DFT results

According to r²SCAN+rVV10, trigonal Ir1 Pd2 Te6 (P-31m) has an electrons per atom (filled shells, Te 5p) of 4.1 and a band centre from the Fermi level (filled shells, Te 5p) of -3.45 eV. According to r²SCAN+rVV10 with HSE06 band edges, P4/nmm PrOBr(001) on R-3m RbNdS2(10-14) (remark: 4f levels left out) has a valence offset (film less substrate) of -2.42 eV and a conduction offset (film less substrate) of -0.12 eV.